Computed values

Q: What does r2SCAN+rVV10 shifted to the HSE06 gap give for Cu2HfSe3 [P21/m]?
A: The n∞ is 2.99, the high-frequency dielectric constant is 8.96, the index of refraction at 589 nm is 3.18, the long-wavelength birefringence is 0.489, the optical anisotropy Δn (589 nm) is 0.800 and the direct optical absorption onset E_onset at 1 μm⁻¹ is 1.16 eV.

Q: What does r2SCAN+rVV10 shifted to the HSE06 gap give for C26H24Cl2CoN4O8 [P-1]?
A: The n∞ is 1.71, the high-frequency dielectric constant is 2.92, the index of refraction at 589 nm is 1.74, the long-wavelength birefringence is 0.221, the optical anisotropy Δn (589 nm) is 0.243 and the Abbe number Vd is 27.

Q: What does r2SCAN+rVV10 shifted to the HSE06 gap give for BiInS2Te [P21/m]?
A: The n∞ is 3.35, the high-frequency dielectric constant is 11.2, the index of refraction at 589 nm is 4.41, the long-wavelength birefringence is 0.276, the optical anisotropy Δn (589 nm) is 0.847 and the direct optical absorption onset E_onset at 1 μm⁻¹ is 2.01 eV.

Task: estimate the r2SCAN+rVV10 shifted to the HSE06 gap result for AmCl6Cs2Na elpasolite.
Answer: n∞ 1.64, high-frequency dielectric constant 2.69, index of refraction at 589 nm 1.66, Abbe number Vd 39, direct optical absorption onset E_onset at 1 μm⁻¹ 3.11 eV and calculated onset energy in excess of the band gap Eg 0.10 eV

Task: estimate the r2SCAN+rVV10 shifted to the HSE06 gap result for C9H7NO4 [P21].
Answer: n∞ 1.89, high-frequency dielectric constant 3.57, index of refraction at 589 nm 1.99, long-wavelength birefringence 0.518, optical anisotropy Δn (589 nm) 0.625 and Abbe number Vd 9.9

Q: What does r2SCAN shifted to the HSE06 gap give for CaF6Zn2 [C2/m]?
A: The n∞ is 1.44, the high-frequency dielectric constant is 2.08, the index of refraction at 589 nm is 1.45, the long-wavelength birefringence is 0.008, the optical anisotropy Δn (589 nm) is 0.009 and the Abbe number Vd is 93.

Q: What does r2SCAN+rVV10 shifted to the HSE06 gap give for C10H18N2S2 [C2/c]?
A: The n∞ is 1.77, the high-frequency dielectric constant is 3.13, the index of refraction at 589 nm is 1.84, the long-wavelength birefringence is 0.282, the optical anisotropy Δn (589 nm) is 0.366 and the direct optical absorption onset E_onset at 1 μm⁻¹ is 2.77 eV.

Q: What does r2SCAN+rVV10 shifted to the HSE06 gap give for PbLaO2(NO3) [Cm]?
A: The n∞ is 2.00, the high-frequency dielectric constant is 4.02, the index of refraction at 589 nm is 2.06, the long-wavelength birefringence is 0.167, the optical anisotropy Δn (589 nm) is 0.180 and the Abbe number Vd is 23.

Q: What does r2SCAN shifted to the HSE06 gap + SOC give for CsF6PbSc [P312]?
A: The n∞ is 1.52, the high-frequency dielectric constant is 2.30, the index of refraction at 589 nm is 1.54, the long-wavelength birefringence is 0.037, the optical anisotropy Δn (589 nm) is 0.038 and the Abbe number Vd is 42.

Q: What does r2SCAN shifted to the HSE06 gap give for CaMg30O32Sr [P4/mmm]?
A: The n∞ is 1.71, the high-frequency dielectric constant is 2.92, the index of refraction at 589 nm is 1.73, the long-wavelength birefringence is 0.001, the optical anisotropy Δn (589 nm) is 0.001 and the Abbe number Vd is 62.

Task: estimate the r2SCAN+rVV10 shifted to the HSE06 gap result for Ba2In5P5 [Pnma].
Answer: n∞ 3.36, high-frequency dielectric constant 11.3, index of refraction at 589 nm 4.07, long-wavelength birefringence 0.115, optical anisotropy Δn (589 nm) 0.464 and direct optical absorption onset E_onset at 1 μm⁻¹ 1.22 eV

Q: What does r2SCAN+rVV10 shifted to the HSE06 gap give for C16H8F2N2O2 [P21/c]?
A: The n∞ is 2.15, the high-frequency dielectric constant is 4.61, the long-wavelength birefringence is 0.476, the optical anisotropy Δn (589 nm) is 1.400 and the direct optical absorption onset E_onset at 1 μm⁻¹ is 1.56 eV.